cadmium molybdenum nitride CdMoN2 [P6_3/mmc]; r2SCAN meta-GGA; phonon MFP at 50% of cumulative κL at 300 K from the Boltzmann transport equation with r2SCAN: 16.3 nm; τ_4ph⁻¹/τ_tot⁻¹ for heat-carrying modes (r2SCAN-BTE, T = 300 K): 8.4 %; r2SCAN lattice thermal conductivity for 50 nm grains normalized to the bulk value at 300 K: 69.3 %